Task: estimate the HSE06+D3 result for zinc-blende manganese telluride.
Answer: net magnetization 0.00 μ_B/atom

Task: estimate the DFT-r2SCAN result for Bi₂YLi₃S₆ (C2/m, no. 12).
Answer: average net Bader charge per Li atom 0.91 e, average net Bader charge per Y atom 2.03 e, average net Bader charge per Bi atom 1.38 e and average net Bader charge per S atom -1.25 e

Task: estimate the DFT-PBEsol result for a (100)-oriented film of Pd₈Nb (slab thickness ca. 8 Å, Miller indices {110} in the underlying cubic lattice, Ni substitution at the outermost Pd positions).
Answer: net magnetization 0.23 μ_B/atom

Task: estimate the DFT-r2SCAN result for NiPd₂Ti₅Si₈ (Pm, no. 6) (ε_biax = +1% in the (001) plane).
Answer: density of states within about 0.4 eV of the Fermi energy 0.430 states/eV per atom, strain energy 1.857 meV/atom and mean in-plane normal stress in the tension-positive convention 2.233 GPa

Task: estimate the r2SCAN + SOC result for holes in Ba4RhSbO8 (Cmmm) (remark: The undoped crystal's own electrons and holes change the coefficient by 10 μV/K or more up to 10¹⁹ per cm³ at 600 K and up to 10²⁰ at 900 K, and the second set's often at heavier doping and lower temperature too. Those values, of which some even have their sign reversed, hang on the gap, and on giving electrons and holes the same relaxation time. r2SCAN usually makes a gap too narrow. HSE06 gives these bands a gap of 1.84 eV).
Answer: S at carrier concentration 1e+18 cm⁻³ and T = 900 K -294 uV/K, S at carrier concentration 1e+19 cm⁻³ and T = 900 K -277 uV/K, S at carrier concentration 1e+20 cm⁻³ and T = 900 K 67 uV/K and S at carrier concentration 1e+21 cm⁻³ and T = 900 K 195 uV/K

Q: What does r2SCAN+D3(BJ) give for TaBaN₂ (R3̄m, no. 166)?
A: The density of states within about 0.2 eV of the Fermi energy is 0.344 states/eV per atom and the average Fermi velocity is 6.105 10⁵ m/s.

Q: What does r2SCAN+rVV10 give for La₃NaTe₄ (I4/mmm, no. 139)?
A: The theoretical density is 5.87 g/cc, the ΔE vs. competing phases is -4 meV/atom, the E_coh per atom is 4.73 eV atom⁻¹ and the D(EF) is 0.47 per eV per atom.

Task: estimate the DFT-r2SCAN result for CuAuO (P2₁/m, no. 11).
Answer: formation enthalpy -0.25 eV atom⁻¹